We ran r2SCAN on orthorhombic BiInTi (No. 46) and found that its net magnetic moment μ is 0.00 μB/atom.